Simulation summary

Q: What does r²SCAN+rVV10 give for C13H6F5N (P-1)?
A: The F 2p electron count per atom (filled states) is 5.2 and the barycentre of the filled part of the F 2p band referenced to the valence band edge Ev is -6.57 eV.

Q: What does r²SCAN give for Zr3Pd2Ga4 (C2/m)?
A: The Ga 4p electron count per atom (filled states) is 2.3 and the centroid of the occupied Ga 4p PDOS (EF = 0) is -3.07 eV.